First-principles data

Q: What does DFT (r2SCAN) give for NdTiTaO6 (space group Pmc2_1) (remark: 4f moments left out)?
A: The total magnetic moment is 0.00 μB per formula unit.

Task: estimate the hybrid DFT (HSE06) result for LiAlC (space group F-43m).
Answer: net magnetic moment 0.00 μB per formula unit

Q: What does r²SCAN+rVV10 give for HfNF (space group R-3m)?
A: The net moment per formula unit is 0.00 μB.

Task: estimate the hybrid DFT (HSE06) result for MgCr5Te8 (space group F-43m) (remark: another spin order may be lower).
Answer: total magnetic moment per formula unit 16.00 μB

Task: estimate the r²SCAN+U result for Mn3SbO8 (space group P6_3mc).
Answer: total spin moment 10.00 μB per formula unit

Task: estimate the DFT (PBEsol) result for Ti2H3 (space group P-4m2).
Answer: total magnetic moment 0.00 μB/formula unit

Q: What does DFT (r2SCAN) give for anti-ThCr2Si2-type Gd2BiO2?
A: The total spin moment per formula unit is 0.00 μB.

Q: What does r²SCANh give for Ni8CrNb15O48 (space group P1) (remark: the magnetic order is undecided)?
A: The magnetic moment per formula unit is 3.00 μB.

Q: What does hybrid DFT (HSE06) give for Sc3Co2RhPt6 (space group C2/m) (remark: another spin order may be lower)?
A: The total magnetic moment is 5.09 μB per formula unit.

Task: estimate the DFT (r2SCAN) result for CdCr2SeS3 (space group Imm2).
Answer: net moment 6.00 μB/formula unit

Q: What does PBE+U give for EuPt2B2 (space group C2/c) (remark: another spin order may be lower)?
A: The total magnetic moment per formula unit is 7.0 μ_B.

Q: What does PBE+U give for NaLaCo6O8 (space group Pm-3)?
A: The total spin moment is 0.00 μB/formula unit.

Q: What does DFT (r2SCAN) give for Ta2Co12AlGa (space group I4/mmm) (remark: another spin order may be lower)?
A: The total magnetic moment per formula unit is 11.55 μB.

Task: estimate the DFT (r2SCAN) result for Ta11ReSi24 (space group C2).
Answer: total magnetic moment per formula unit 0.00 μB

Task: estimate the r²SCAN+rVV10 result for Li4MnZr2I12 (space group P-31m).
Answer: net magnetic moment 0.00 μB per formula unit

Q: What does MVS give for V2Sn3Te10 (space group C2/m) (remark: another spin order may be lower)?
A: The total magnetic moment per formula unit is 2.47 μ_B.